* Al1 B1 Ga1 In1 Sb4 (#8): PET-MAD-S 1.6 (machine-learned potential) conventional cell volume (16 atoms) 440.1 Å³